formula; space group; system; functional; remark; result
HoCrTeO6; P-31c, #163; -; r2SCAN+U; -; "shear elastic modulus 83.9 GPa; Young's modulus (Y) 216 GPa; transverse contraction ratio 0.29; ρ 6.69 g/cm3; bulk modulus under hydrostatic loading 163 GPa; A^U 0.46"
ScZrFeCu; F-43m, #216; -; r²SCAN; -; "average QTAIM atomic volume of Sc 11.1 Å3; average QTAIM atomic volume of Zr 15.7 Å3; average QTAIM atomic volume of Fe 20.5 Å3; average QTAIM atomic volume of Cu 19.2 Å3"
MgNi; P4/mmm, #123; -; GGA-PBEsol; -; lowest optical-branch frequency at the BZ center (negative for an imaginary mode) 275.2 cm^-1
ScMnSi; Pnma; on the lattice of ScMnGe; GGA-PBEsol; -; "near-Fermi-level density of states (DOS, window half-width ≈ 0.4 eV) 0.860 states/eV per atom; maximum spin magnetic moment on a single atom 2.378 μ_B"
AgP15; P-1; S on P's site, site 2i at 0.37 0.55 0.63; HSE06; further charges may be stable; "ε(+1/-1) − Ev 1.33 eV; Ec − ε(+1/-1) 0.32 eV"
Ca3Al2P4; C2/c, #15; V_{Al} defect; r2SCAN with HSE06 band edges; further charges may be stable; ZPL for capture of a valence-band hole (initial charge state 0) 0.98 eV
Ga5Al2P4Sb3; R3m, #160; (10-10)-plane biaxial strain: -2.4%; r²SCAN; -; "a 4.095 Å; unit-cell edge length c 68.46 Å; ρ 4.561 g/cm3; mean NN distance 2.404 Å; shortest Sb nearest-neighbour distance 2.545 Å; first-shell Sb bond distance (max.) 2.607 Å"
C2N2O6S2; C2/c, #15; pressurized to 1.5 GPa; HSE06+D3(BJ); -; theoretical Eg^dir 5.356 eV
BaAuIn6; P4/mmm, #123; -; r²SCAN; -; "average QTAIM atomic volume of Ba 29.8 Å3; average QTAIM atomic volume of Au 26.9 Å3; average QTAIM atomic volume of In 27.2 Å3"
ordered Ga0.5Al0.5Sb; P-4m2, #115; -; HSE06; -; theoretical band gap 1.10 eV
cobalt ditelluride; P-3m1, #164; double counting: fixed, bands: r2scan, kelvin: 600; r2SCAN+DMFT at 600 K with a fixed double counting; -; minimum of the magnetic-ion character at the VBM and at the CBM (DMFT, 0 if gapless or if the gap is set by a wide band) 0.00 %
Y8As3PTe3; R-3m; -; r2SCAN+rVV10; -; "intraband plasma frequency 2.64 eV; vF,rms 3.93 ×10⁵ m/s; ρλ 31.6 ×10⁻¹⁶ Ω m²; lowest Drude plasma frequency 2.03 eV; max. plasma freq. 2.89 eV; resistivity scaling figure of merit ρλ for the best axis 26.6 ×10⁻¹⁶ Ω m²"
wurtzite-derived Mg2PN3; -; Si_{N} defect, 8b site (0.14, 0.2, 0.55); r2SCAN with HSE06 band edges; -; "no. of unpaired electrons for defect charge +3 0.00; no. of unpaired electrons for defect charge +2 1; no. of unpaired electrons for defect charge +1 0.00; no. of unpaired electrons for defect charge 0 1; no. of unpaired electrons for defect charge -1 0.00"
film of NaF(100) on Rb2TeCl6(100); -; -; r2SCAN+rVV10; -; "interfacial work of separation 0.149 J/m²; minimum interfacial distance 2.84 Å; interfacial dipole energy -0.155 eV"
Ba4Y2Cu6NiO15; Cm, #8; -; HSE06; -; "maximum absolute local magnetic moment on Ni (atomic-sphere integration) 1.64 μ_B; maximum absolute local magnetic moment on Cu (atomic-sphere integration) 0.69 μ_B"
YSc(BO3)2; R-3, #148; -; r²SCAN; -; second-order elastic constant C15 -13.2 GPa